{"compound": "monoclinic Cs3Sb2", "space_group": "C2/c", "method": "r²SCAN+rVV10", "N_5s(E_F) of Sb in states/(eV·Sb atom)": 0.002, "N_5p(E_F) of Sb in states/(eV·Sb atom)": 1.32}
{"compound": "La8RuIn3", "space_group": "P63mc", "method": "r²SCAN", "N_5d(E_F) of La in states/(eV·La atom)": 0.56, "N_4f(E_F) of La in states/(eV·La atom)": 0.059, "N_4d(E_F) of Ru in states/(eV·Ru atom)": 0.30, "N_5s(E_F) of In in states/(eV·In atom)": 0.013, "N_5p(E_F) of In in states/(eV·In atom)": 0.19}
{"compound": "tetragonal TlCu6S4", "space_group": "I4/mmm", "method": "r²SCAN", "N_6s(E_F) of Tl in states/(eV·Tl atom)": 0.020, "N_6p(E_F) of Tl in states/(eV·Tl atom)": 0.031, "N_3d(E_F) of Cu in states/(eV·Cu atom)": 0.36, "N_3p(E_F) of S in states/(eV·S atom)": 0.53}
{"compound": "La2Cu2Ag", "space_group": "Cmmm", "method": "r²SCAN", "N_5d(E_F) of La in states/(eV·La atom)": 1.04, "N_4f(E_F) of La in states/(eV·La atom)": 0.12, "N_3d(E_F) of Cu in states/(eV·Cu atom)": 0.064, "N_4d(E_F) of Ag in states/(eV·Ag atom)": 0.048}
{"compound": "monoclinic Ba3Ir2Ga4", "space_group": "C2/m", "method": "r²SCAN", "N_5d(E_F) of Ba in states/(eV·Ba atom)": 0.54, "N_5d(E_F) of Ir in states/(eV·Ir atom)": 0.52, "N_4s(E_F) of Ga in states/(eV·Ga atom)": 0.059, "N_4p(E_F) of Ga in states/(eV·Ga atom)": 0.51}
{"compound": "tetragonal Ag2MnInS4", "space_group": "I-4", "method": "r²SCAN", "N_4d(E_F) of Ag in states/(eV·Ag atom)": 0.30, "N_3d(E_F) of Mn in states/(eV·Mn atom)": 0.57, "N_5s(E_F) of In in states/(eV·In atom)": 0.008, "N_5p(E_F) of In in states/(eV·In atom)": 0.032, "N_3p(E_F) of S in states/(eV·S atom)": 0.55}
{"compound": "hexagonal GdRu2", "space_group": "P63/mmc", "method": "r²SCAN", "N_5d(E_F) of Gd in states/(eV·Gd atom)": 0.36, "N_4f(E_F) of Gd in states/(eV·Gd atom)": 0.029, "N_4d(E_F) of Ru in states/(eV·Ru atom)": 1.15}
{"compound": "tetragonal Ir4Pt", "space_group": "I4/m", "method": "r²SCAN", "N_5d(E_F) of Ir in states/(eV·Ir atom)": 0.97, "N_5d(E_F) of Pt in states/(eV·Pt atom)": 0.85}
{"compound": "monoclinic CsBa(CO3)2", "space_group": "C2/c", "method": "r²SCAN", "N_5d(E_F) of Ba in states/(eV·Ba atom)": 0.12, "N_2p(E_F) of C in states/(eV·C atom)": 0.001, "N_2p(E_F) of O in states/(eV·O atom)": 0.86}
{"compound": "Mn2GeC", "space_group": "P63/mmc", "method": "r²SCAN", "N_3d(E_F) of Mn in states/(eV·Mn atom)": 0.17, "N_4s(E_F) of Ge in states/(eV·Ge atom)": 0.005, "N_4p(E_F) of Ge in states/(eV·Ge atom)": 0.062, "N_2p(E_F) of C in states/(eV·C atom)": 0.032}
{"compound": "Mg2In", "space_group": "Pnma", "method": "r²SCAN", "N_5s(E_F) of In in states/(eV·In atom)": 0.090, "N_5p(E_F) of In in states/(eV·In atom)": 0.47}
{"compound": "V2Pd9Au", "space_group": "P4/mmm", "method": "r²SCAN", "N_3d(E_F) of V in states/(eV·V atom)": 1.65, "N_4d(E_F) of Pd in states/(eV·Pd atom)": 0.69, "N_5d(E_F) of Au in states/(eV·Au atom)": 0.27}
{"compound": "hexagonal HgSe", "space_group": "P63/m", "method": "r²SCAN+rVV10", "N_5d(E_F) of Hg in states/(eV·Hg atom)": 0.002, "N_4p(E_F) of Se in states/(eV·Se atom)": 0.013}
{"compound": "monoclinic Sc2Ti4Ni3N3", "space_group": "C2/c", "method": "r²SCAN", "N_3d(E_F) of Sc in states/(eV·Sc atom)": 0.53, "N_3d(E_F) of Ti in states/(eV·Ti atom)": 0.72, "N_3d(E_F) of Ni in states/(eV·Ni atom)": 0.63, "N_2p(E_F) of N in states/(eV·N atom)": 0.078}
{"compound": "tetragonal Y2IrPd3Ga4", "space_group": "P-4m2", "method": "r²SCAN", "N_4d(E_F) of Y in states/(eV·Y atom)": 0.84, "N_5d(E_F) of Ir in states/(eV·Ir atom)": 0.38, "N_4d(E_F) of Pd in states/(eV·Pd atom)": 0.25, "N_4s(E_F) of Ga in states/(eV·Ga atom)": 0.050, "N_4p(E_F) of Ga in states/(eV·Ga atom)": 0.55}
{"compound": "monoclinic Ba2Rh2Ga3", "space_group": "P21/c", "method": "r²SCAN", "N_5d(E_F) of Ba in states/(eV·Ba atom)": 0.69, "N_4d(E_F) of Rh in states/(eV·Rh atom)": 0.44, "N_4s(E_F) of Ga in states/(eV·Ga atom)": 0.047, "N_4p(E_F) of Ga in states/(eV·Ga atom)": 0.56}
{"compound": "hexagonal Ta4ZnC2As", "space_group": "P-6m2", "method": "r²SCAN", "N_5d(E_F) of Ta in states/(eV·Ta atom)": 0.56, "N_3d(E_F) of Zn in states/(eV·Zn atom)": 0.018, "N_2p(E_F) of C in states/(eV·C atom)": 0.066, "N_4s(E_F) of As in states/(eV·As atom)": 0.031, "N_4p(E_F) of As in states/(eV·As atom)": 0.081}
{"compound": "orthorhombic Y5Al2", "space_group": "Ibam", "method": "r²SCAN", "N_4d(E_F) of Y in states/(eV·Y atom)": 0.91, "N_3p(E_F) of Al in states/(eV·Al atom)": 0.32}
{"compound": "TiSe2", "space_group": "R-3m", "method": "r²SCAN+rVV10", "N_3d(E_F) of Ti in states/(eV·Ti atom)": 0.39, "N_4p(E_F) of Se in states/(eV·Se atom)": 0.073}
{"compound": "rhombohedral La2IrCl", "space_group": "R-3m", "method": "r²SCAN+rVV10", "N_5d(E_F) of La in states/(eV·La atom)": 0.43, "N_4f(E_F) of La in states/(eV·La atom)": 0.047, "N_5d(E_F) of Ir in states/(eV·Ir atom)": 0.048, "N_3p(E_F) of Cl in states/(eV·Cl atom)": 0.016}
{"compound": "tetragonal Fe5GeB2", "space_group": "I4/mcm", "method": "r²SCAN", "N_3d(E_F) of Fe in states/(eV·Fe atom)": 0.61, "N_4s(E_F) of Ge in states/(eV·Ge atom)": 0.028, "N_4p(E_F) of Ge in states/(eV·Ge atom)": 0.15, "N_2p(E_F) of B in states/(eV·B atom)": 0.16}
{"compound": "orthorhombic Cr5Rh6Zn", "space_group": "Immm", "method": "r²SCAN", "N_3d(E_F) of Cr in states/(eV·Cr atom)": 0.92, "N_4d(E_F) of Rh in states/(eV·Rh atom)": 0.70, "N_3d(E_F) of Zn in states/(eV·Zn atom)": 0.025}
{"compound": "Mg2Ag8In", "space_group": "Imm2", "method": "r²SCAN", "N_4d(E_F) of Ag in states/(eV·Ag atom)": 0.037, "N_5s(E_F) of In in states/(eV·In atom)": 0.089, "N_5p(E_F) of In in states/(eV·In atom)": 0.68}
{"compound": "hexagonal La3NiWO6S3", "space_group": "P63/m", "method": "r²SCAN", "N_5d(E_F) of La in states/(eV·La atom)": 0.016, "N_4f(E_F) of La in states/(eV·La atom)": 0.008, "N_3d(E_F) of Ni in states/(eV·Ni atom)": 0.35, "N_5d(E_F) of W in states/(eV·W atom)": 0.006, "N_2p(E_F) of O in states/(eV·O atom)": 0.007, "N_3p(E_F) of S in states/(eV·S atom)": 0.23}
{"compound": "cubic Y2RuIr", "space_group": "Fm-3m", "method": "r²SCAN", "N_4d(E_F) of Y in states/(eV·Y atom)": 0.31, "N_4d(E_F) of Ru in states/(eV·Ru atom)": 0.48, "N_5d(E_F) of Ir in states/(eV·Ir atom)": 0.25}
{"compound": "tetragonal SrRh2Ga2B", "space_group": "P4/mmm", "method": "r²SCAN", "N_4d(E_F) of Sr in states/(eV·Sr atom)": 0.36, "N_4d(E_F) of Rh in states/(eV·Rh atom)": 0.80, "N_4s(E_F) of Ga in states/(eV·Ga atom)": 0.025, "N_4p(E_F) of Ga in states/(eV·Ga atom)": 0.34, "N_2p(E_F) of B in states/(eV·B atom)": 0.20}
{"compound": "tetragonal ZrTaNb2", "space_group": "P4/mmm", "method": "r²SCAN", "N_4d(E_F) of Zr in states/(eV·Zr atom)": 1.36, "N_5d(E_F) of Ta in states/(eV·Ta atom)": 0.97, "N_4d(E_F) of Nb in states/(eV·Nb atom)": 1.49}
{"compound": "monoclinic Nb4MoRh", "space_group": "P2/m", "method": "r²SCAN", "N_4d(E_F) of Nb in states/(eV·Nb atom)": 0.70, "N_4d(E_F) of Mo in states/(eV·Mo atom)": 0.72, "N_4d(E_F) of Rh in states/(eV·Rh atom)": 0.64}
{"compound": "hexagonal Y6CoSb2", "space_group": "P-62m", "method": "r²SCAN+rVV10", "N_4d(E_F) of Y in states/(eV·Y atom)": 0.63, "N_3d(E_F) of Co in states/(eV·Co atom)": 0.32, "N_5s(E_F) of Sb in states/(eV·Sb atom)": 0.009, "N_5p(E_F) of Sb in states/(eV·Sb atom)": 0.061}
{"compound": "Hf4AuGaN2", "space_group": "P-6m2", "method": "r²SCAN", "N_5d(E_F) of Hf in states/(eV·Hf atom)": 0.47, "N_5d(E_F) of Au in states/(eV·Au atom)": 0.11, "N_4s(E_F) of Ga in states/(eV·Ga atom)": 0.012, "N_4p(E_F) of Ga in states/(eV·Ga atom)": 0.13, "N_2p(E_F) of N in states/(eV·N atom)": 0.060}
{"compound": "orthorhombic Sr3Pd2Ag9", "space_group": "Immm", "method": "r²SCAN", "N_4d(E_F) of Sr in states/(eV·Sr atom)": 0.49, "N_4d(E_F) of Pd in states/(eV·Pd atom)": 0.22, "N_4d(E_F) of Ag in states/(eV·Ag atom)": 0.037}
{"compound": "tetragonal Ca2BiSb2", "space_group": "P4/mbm", "method": "r²SCAN+rVV10", "N_3d(E_F) of Ca in states/(eV·Ca atom)": 0.25, "N_6s(E_F) of Bi in states/(eV·Bi atom)": 0.076, "N_6p(E_F) of Bi in states/(eV·Bi atom)": 0.23, "N_5s(E_F) of Sb in states/(eV·Sb atom)": 0.015, "N_5p(E_F) of Sb in states/(eV·Sb atom)": 0.86}